Computed values

formula & symmetry & method & remark & result \\
\hline
PtCu3RuTa & Cc, no. 9 & DFT (PBEsol) & - & cell volume 320.3 Å³; number of atoms in the cell 24 \\
AgTcSc2 & Fm-3m, no. 225 & r2SCAN meta-GGA & - & unit cell volume (Z = 4) 287.5 Å³ \\
Ni3MnTeSe3 & R3m, no. 160 & r2SCAN meta-GGA & - & unit cell volume (hexagonal axes) 473.5 Å³; number of formula units Z 3 \\
Hf2PbCaO6 & P4mm, no. 99 & SevenNet-l3i5 (machine-learned potential) & - & conventional cell volume 143.0 Å³; number of formula units Z 1; volume per atom 14.30 Å³ \\
MgO2 (magnesium peroxide) & Immm, no. 71 & DFT (PBEsol) & - & unit cell volume (Z = 2) 56.86 Å³; volume per atom 9.476 Å³ \\
ZrTiO4 (zirconium titanate) & P21, no. 4 & rigid-ion Morse (force field) & doubtful & conventional cell volume 128.4 Å³; number of atoms in the cell 12; volume per atom 10.70 Å³ \\
BiPd2Y & Pm-3m, no. 221 & SevenNet-0 (machine-learned potential) & - & unit-cell volume (Z = 4) 347.1 Å³; volume per atom 21.69 Å³ \\
SrZrO3 (strontium zirconate) & R-3, no. 148 & r2SCAN+D3(BJ) & - & unit cell volume (hexagonal axes) 445.1 Å³; number of atoms in the cell 30 \\
Pd2AgBi & Fm-3m & r2SCAN meta-GGA & - & unit-cell volume 292.8 Å³; number of atoms in the cell 16 \\
Ti3ZrO8 & Cmmm, no. 65 & DFT (PBE) & - & volume of the conventional unit cell 270.2 Å³; number of formula units Z 2; volume per atom 11.26 Å³ \\
Ga3NiIr2Ti3 & P-62m, no. 189 & r2SCAN+rVV10 & - & volume of the unit cell (Z = 1) 130.2 Å³ \\
In4SeS & P3m1, no. 156 & DFT-LDA & - & unit-cell volume 291.7 Å³; number of atoms in the cell 12; volume per atom 24.31 Å³ \\